First-principles data

Formula	Space group	Functional	Remark	Result
Au₆CaPd	I4/mmm	MS0	-	unit-cell volume (16 atoms) 279.0 Å³
BrCl₂CsSn	Cm	SOGGA	-	volume of the unit cell 354.3 Å³; number of atoms in the cell 10; volume per atom 35.43 Å³
BeO₄W	F4̄3m	SCAN	-	unit cell volume (Z = 4) 476.1 Å³; volume per atom 19.84 Å³
Al₂₇AsBeC₂₀	Cm	SCAN	-	cell volume V 1136 Å³; number of formula units Z 2
RuSiW	F4̄3m	PET-OMat-S (machine-learned potential)	-	cell volume (12 atoms) 197.9 Å³
NbCo2Ni	R-3m	DFT (PBEsol)	-	volume of the conventional unit cell (hexagonal axes, 36 atoms) 419.5 Å³
Sb₃SeY₄	Cmmm	DFT (r2SCAN)	-	unit cell volume 455.4 Å³; number of formula units Z 2; volume per atom 28.46 Å³
SbSc₂Se	P4/mmm	hybrid DFT (HSE06)	-	unit cell volume (4 atoms) 91.34 Å³
Si₃Sn	C2/m	GAM	-	unit cell volume 376.4 Å³; number of formula units Z 4; volume per atom 23.52 Å³
AgF₆Pd₂Rb	R32	DFT (r2SCAN)	-	conventional cell volume (hexagonal axes, Z = 3) 450.0 Å³; volume per atom 15.00 Å³
BiSe₂	Ibam	DFT (PBEsol)	-	cell volume V (Z = 8) 660.0 Å³
SiSn	Pmna	HISS	-	unit cell volume 209.1 Å³; number of formula units Z 4; volume per atom 26.14 Å³
CdMn₂PdSb₂	Pm	DFT (PBEsol)	doubtful: the cells may differ in a second way, such as a distortion that only some of them made, so their differences needn't come from the stated change	unit cell volume 234.0 Å³; number of formula units Z 2
AuCuSn₂	P3m1	LAK	-	unit cell volume 266.3 Å³; number of formula units Z 3
As₂SSe₅Sn₃	P1	PET-OMat-S (machine-learned potential)	-	unit cell volume (11 atoms) 313.9 Å³
NbO₄Y	P2/c	MACE-MPA-0 (machine-learned potential)	-	volume of the unit cell 152.8 Å³; number of atoms in the cell 12